Calculated properties

| crystal | space group | functional | remark | result |
|---|---|---|---|---|
| monoclinic CoO5SrTa | No. 15 | r²SCAN+U | elastically unstable | 44 component of the elastic stiffness tensor in Voigt notation 18.2 GPa; 55 component of the elastic stiffness tensor in Voigt notation 80.9 GPa; 66 component of the elastic stiffness tensor in Voigt notation 19.2 GPa; 15 component of the elastic stiffness tensor in Voigt notation 50.7 GPa; 25 component of the elastic stiffness tensor in Voigt notation 12.8 GPa; 35 component of the elastic stiffness tensor in Voigt notation -13.1 GPa |
| Ti2Pt2InAl | P-6m2 | r2SCAN meta-GGA | - | 11 component of the elastic stiffness tensor in Voigt notation 283 GPa; 12 component of the elastic stiffness tensor in Voigt notation 161 GPa; 13 component of the elastic stiffness tensor in Voigt notation 92.4 GPa; 33 component of the elastic stiffness tensor in Voigt notation 212 GPa; 44 component of the elastic stiffness tensor in Voigt notation 34.4 GPa |
| tetragonal La4ScZn5 | No. 123 | r2SCAN meta-GGA | - | 11 component of the elastic stiffness tensor in Voigt notation 67.1 GPa; 12 component of the elastic stiffness tensor in Voigt notation 43.7 GPa; 13 component of the elastic stiffness tensor in Voigt notation 44.5 GPa; 33 component of the elastic stiffness tensor in Voigt notation 73.2 GPa; 44 component of the elastic stiffness tensor in Voigt notation 31.0 GPa; 66 component of the elastic stiffness tensor in Voigt notation 43.6 GPa |
| monoclinic Cu2Nb3Ti2 | No. 12 | r2SCAN meta-GGA | - | 44 component of the elastic stiffness tensor in Voigt notation 37.9 GPa; 55 component of the elastic stiffness tensor in Voigt notation 49.9 GPa; 66 component of the elastic stiffness tensor in Voigt notation 40.3 GPa; 15 component of the elastic stiffness tensor in Voigt notation 7.3 GPa; 25 component of the elastic stiffness tensor in Voigt notation -3.6 GPa; 35 component of the elastic stiffness tensor in Voigt notation -0.7 GPa |
| tetragonal CuInPd | No. 107 | r2SCAN meta-GGA | - | 11 component of the elastic stiffness tensor in Voigt notation 134 GPa; 12 component of the elastic stiffness tensor in Voigt notation 132 GPa; 13 component of the elastic stiffness tensor in Voigt notation 124 GPa; 33 component of the elastic stiffness tensor in Voigt notation 187 GPa; 44 component of the elastic stiffness tensor in Voigt notation 53.6 GPa; 66 component of the elastic stiffness tensor in Voigt notation 71.7 GPa |
| monoclinic AgF5Se | No. 9 | r2SCAN meta-GGA | - | 44 component of the elastic stiffness tensor in Voigt notation 4.2 GPa; 55 component of the elastic stiffness tensor in Voigt notation 9.5 GPa; 66 component of the elastic stiffness tensor in Voigt notation 4.5 GPa; 15 component of the elastic stiffness tensor in Voigt notation 7.8 GPa; 25 component of the elastic stiffness tensor in Voigt notation -0.2 GPa; 35 component of the elastic stiffness tensor in Voigt notation 1.9 GPa |
| tetragonal Pd12Sc3Ta | No. 123 | r2SCAN meta-GGA | - | 11 component of the elastic stiffness tensor in Voigt notation 254 GPa; 12 component of the elastic stiffness tensor in Voigt notation 132 GPa; 13 component of the elastic stiffness tensor in Voigt notation 135 GPa; 33 component of the elastic stiffness tensor in Voigt notation 249 GPa; 44 component of the elastic stiffness tensor in Voigt notation 98.9 GPa; 66 component of the elastic stiffness tensor in Voigt notation 104 GPa |
| triclinic C9H10AsNO4 | No. 2 | r²SCAN+rVV10 | - | 11 component of the elastic stiffness tensor in Voigt notation 25.3 GPa; 12 component of the elastic stiffness tensor in Voigt notation 12.2 GPa; 13 component of the elastic stiffness tensor in Voigt notation 12.7 GPa; 22 component of the elastic stiffness tensor in Voigt notation 24.2 GPa; 23 component of the elastic stiffness tensor in Voigt notation 17.2 GPa; 33 component of the elastic stiffness tensor in Voigt notation 21.0 GPa |
| triclinic C13H15NO4 | No. 2 | r²SCAN+rVV10 | - | 45 component of the elastic stiffness tensor in Voigt notation 1.9 GPa; 46 component of the elastic stiffness tensor in Voigt notation 0.7 GPa; 56 component of the elastic stiffness tensor in Voigt notation -1.9 GPa |
| monoclinic Ag3In2Sn2 | No. 12 | r2SCAN meta-GGA | - | 46 component of the elastic stiffness tensor in Voigt notation -8.6 GPa |
| CdZn3O4 | Pmn21 | r2SCAN meta-GGA | - | 11 component of the elastic stiffness tensor in Voigt notation 185 GPa; 12 component of the elastic stiffness tensor in Voigt notation 121 GPa; 13 component of the elastic stiffness tensor in Voigt notation 109 GPa; 22 component of the elastic stiffness tensor in Voigt notation 184 GPa; 23 component of the elastic stiffness tensor in Voigt notation 109 GPa; 33 component of the elastic stiffness tensor in Voigt notation 192 GPa |
| Pd3Zn8 | C2/m | r2SCAN meta-GGA | - | 11 component of the elastic stiffness tensor in Voigt notation 195 GPa; 12 component of the elastic stiffness tensor in Voigt notation 110 GPa; 13 component of the elastic stiffness tensor in Voigt notation 85.3 GPa; 22 component of the elastic stiffness tensor in Voigt notation 170 GPa; 23 component of the elastic stiffness tensor in Voigt notation 129 GPa; 33 component of the elastic stiffness tensor in Voigt notation 189 GPa |
| K2Cu3Zn(PO4)3F | P21/m | r2SCAN meta-GGA | - | 11 component of the elastic stiffness tensor in Voigt notation 117 GPa; 12 component of the elastic stiffness tensor in Voigt notation 29.8 GPa; 13 component of the elastic stiffness tensor in Voigt notation 37.5 GPa; 22 component of the elastic stiffness tensor in Voigt notation 90.1 GPa; 23 component of the elastic stiffness tensor in Voigt notation 16.9 GPa; 33 component of the elastic stiffness tensor in Voigt notation 68.4 GPa |
| orthorhombic Al4NiPtY2 | No. 38 | r2SCAN meta-GGA | - | 11 component of the elastic stiffness tensor in Voigt notation 167 GPa; 12 component of the elastic stiffness tensor in Voigt notation 95.1 GPa; 13 component of the elastic stiffness tensor in Voigt notation 47.1 GPa; 22 component of the elastic stiffness tensor in Voigt notation 195 GPa; 23 component of the elastic stiffness tensor in Voigt notation 64.6 GPa; 33 component of the elastic stiffness tensor in Voigt notation 149 GPa |
| monoclinic O4SnZr | No. 15 | r2SCAN meta-GGA | - | 44 component of the elastic stiffness tensor in Voigt notation 74.2 GPa; 55 component of the elastic stiffness tensor in Voigt notation 147 GPa; 66 component of the elastic stiffness tensor in Voigt notation 58.7 GPa; 15 component of the elastic stiffness tensor in Voigt notation -6.1 GPa; 25 component of the elastic stiffness tensor in Voigt notation -2.0 GPa; 35 component of the elastic stiffness tensor in Voigt notation -1.9 GPa |
| YNiAl2 | Cmcm | r2SCAN meta-GGA | - | 11 component of the elastic stiffness tensor in Voigt notation 187 GPa; 12 component of the elastic stiffness tensor in Voigt notation 59.3 GPa; 13 component of the elastic stiffness tensor in Voigt notation 83.6 GPa; 22 component of the elastic stiffness tensor in Voigt notation 144 GPa; 23 component of the elastic stiffness tensor in Voigt notation 48.6 GPa; 33 component of the elastic stiffness tensor in Voigt notation 174 GPa |